DFT results

orthorhombic Bi3Ba5O11 (Amm2, no. 38)
functional: r2SCAN+rVV10
unit-cell volume (38 atoms): 692.0 Å³

Ba2ZnCdO2S2 (Cm)
functional: DFT-PBEsol
unit-cell volume: 708.0 Å³
number of atoms in the cell: 32

monoclinic AgRbCsP (P21/m, no. 11)
functional: DFT-r2SCAN
unit-cell volume (8 atoms): 265.8 Å³

Zn4SeTe3 (Pm)
functional: DFT (LDA)
unit-cell volume: 207.3 Å³
number of formula units Z: 1
volume per atom: 25.91 Å³

InAs (indium arsenide)
functional: DFT-PBEsol
unit-cell volume: 225.5 Å³
number of atoms in the cell: 8

tetragonal AuBr (gold(I) bromide) (P42/ncm, no. 138)
functional: r2SCAN+rVV10
unit-cell volume (8 atoms): 219.2 Å³
volume per atom: 27.40 Å³

YGaN2 (R-3m)
functional: DFT-PBEsol
unit-cell volume (hexagonal axes): 141.7 Å³
number of formula units Z: 3
volume per atom: 11.81 Å³

Ge4Si5C5 (Cm)
functional: DFT-PBE
unit-cell volume: 388.7 Å³
number of formula units Z: 2
volume per atom: 13.88 Å³

monoclinic Ag3Cu2NiIr (Cm, no. 8)
functional: SevenNet-l3i5 (machine-learned potential)
unit-cell volume (14 atoms): 208.2 Å³
volume per atom: 14.87 Å³

tetragonal Tl2TeBr6 (P4/mnc, no. 128)
functional: DFT-r2SCAN
unit-cell volume: 610.9 Å³
number of atoms in the cell: 18

layered RhLiO2 (R-3m, no. 166)
functional: DFT-r2SCAN
unit-cell volume (hexagonal axes): 112.8 Å³
number of atoms in the cell: 12
volume per atom: 9.400 Å³

Au3PtGa4 (P4/mmm)
functional: DFT-PBEsol
unit-cell volume: 130.4 Å³
number of atoms in the cell: 8
volume per atom: 16.30 Å³